Simulation summary

We ran r2SCAN+rVV10 on W2MoTe2Se2S2 (P3m1) and found that its band-gap shift per unit pressure is 4.9 meV/GPa, its calculated derivative of the band gap with respect to ln V is -0.17 eV, its calculated logarithmic volume derivative of the minimum direct bandgap is -1.56 eV and its bulk modulus B is 34.3 GPa. When tetragonal thallium monosulfide (I4/mcm, #140) is calculated with r2SCAN+rVV10, the band-gap shift per unit pressure is -163 meV/GPa, the calculated derivative of the band gap with respect to ln V is 5.36 eV, the calculated logarithmic volume derivative of the minimum direct bandgap is 2.79 eV and the bulk modulus B is 32.9 GPa. As measured, TlS (I4/mcm) has a bulk modulus of 29 GPa (TlSe type (TlS I), polycrystal, 298 K, high-pressure X-ray diffraction). When MgGaCrS$_{4}$ (Imma, #74) is calculated with r2SCAN meta-GGA, the band-gap shift per unit pressure is -8.1 meV/GPa, the calculated derivative of the band gap with respect to ln V is 0.69 eV, the calculated logarithmic volume derivative of the minimum direct bandgap is 0.61 eV, the slope of ln(magnetic moment) vs. ln(volume) is 0.36 and the bulk modulus B is 85.0 GPa. We ran r2SCAN+U on MgAlCrO4 (Imma) and found that its band-gap shift per unit pressure is 9.1 meV/GPa, its calculated derivative of the band gap with respect to ln V is -1.76 eV, its calculated logarithmic volume derivative of the minimum direct bandgap is -1.61 eV, its slope of ln(magnetic moment) vs. ln(volume) is 0.18 and its bulk modulus B is 193 GPa.